DFT results

Compound & Symmetry & Functional & Result \\
\hline
Mg-Rh-Cu compound Mg$_{3}$RhCu & Cmcm, orthorhombic & r²SCAN & energy above hull (E$_{hull}$) 46 meV atom⁻¹; E$_{coh}$ 3.16 eV atom⁻¹; electronic density of states at the Fermi level N(E$_{F}$) 0.37 per eV per atom; Sommerfeld parameter γ from the bare DOS at E$_{F}$ 4.30 mJ/(mol K²); crystallographic density D$_{x}$ 4.90 g cm⁻³ \\
Co2Ta9Se6 & P-62m & r²SCAN & energy above hull (E$_{hull}$) 16 meV atom⁻¹; E$_{coh}$ 6.24 eV atom⁻¹; electronic density of states at the Fermi level N(E$_{F}$) 0.42 per eV per atom; Sommerfeld parameter γ from the bare DOS at E$_{F}$ 16.8 mJ/(mol K²); crystallographic density D$_{x}$ 11.4 g cm⁻³; E$_{form}$ (SOC) -0.586 eV atom⁻¹ \\
titanium chromium silicide TiCrSi$_{4}$ & P2, monoclinic & r²SCAN & energy above hull (E$_{hull}$) 71 meV atom⁻¹; E$_{coh}$ 4.81 eV atom⁻¹; electronic density of states at the Fermi level N(E$_{F}$) 0.33 per eV per atom; Sommerfeld parameter γ from the bare DOS at E$_{F}$ 4.68 mJ/(mol K²); crystallographic density D$_{x}$ 4.58 g cm⁻³ \\
Sr-Ca-Ag compound SrCa$_{2}$Ag$_{4}$ & Immm, orthorhombic & r²SCAN & energy above hull (E$_{hull}$) 10 meV atom⁻¹; E$_{coh}$ 2.78 eV atom⁻¹; electronic density of states at the Fermi level N(E$_{F}$) 0.44 per eV per atom; Sommerfeld parameter γ from the bare DOS at E$_{F}$ 7.35 mJ/(mol K²); crystallographic density D$_{x}$ 5.30 g cm⁻³ \\